Crystal, Symmetry, Theory, Remark, Result
Si₃W₂, "Fmmm, orthorhombic", DFT-PBE, -, unit cell volume (20 atoms) 295.2 Å³
Ag₄C₂O₃S₃, "Pm, monoclinic", BEEF-vdW, doubtful: it relaxed to a cell whose proportions differ from the given one's by over 8%, volume of the conventional unit cell 244.7 Å³; number of atoms in the cell 12
NaLiH2Se2, Pnn2, DFT-PBEsol, -, volume of the unit cell 258.9 Å³; number of formula units Z 2
C₁₆H₈F₂N₂Te₂, "P2₁/c, monoclinic", r²SCAN+D3(BJ), -, unit cell volume 735.1 Å³; number of formula units Z 2